First-principles data

D022 Ni₃Nb by DFT-r2SCAN (remark: metallic, and in good metals electrons carry most of the heat) → Wiedemann–Franz electronic thermal conductivity at 300 K 66 W m-1 K-1, Pugh's ratio B/G 2.39, longitudinal sound velocity vL 6.22 km/s, transverse elastic wave velocity vt 3.22 km/s, average acoustic velocity 3.61 km/s, Debye temperature (ΘD) 469 K, minimum phonon thermal conductivity 1.3 W m-1 K-1